Calculated properties

According to r2SCAN+rVV10, orthorhombic In2O2F6 (Fmmm, No. 69) has a computed band gap of 2.76 eV.

According to rSCAN, Ti2Zr2N3 (C2/m) has a computed band gap of 0.00 eV.